## Hf3SnO8(11-1) slab (P2)
r2SCAN meta-GGA results
surface energy γ: 1.53 J/m2